DFT results

Compound  Space group  Theory  Result
TbNi12B6  R-3m  r²SCAN  unit-cell volume (hexagonal axes, 57 atoms) 562.0 Å³
AlGa3N2As2  Fmm2  revPBE+D3(BJ)  unit-cell volume 519.6 Å³; number of formula units Z 4
BaCaTi2O6  Amm2  RPBE  unit-cell volume 263.6 Å³; number of formula units Z 2
Sr3Mg2Zn9  Immm  r²SCAN  unit-cell volume (Z = 2) 586.0 Å³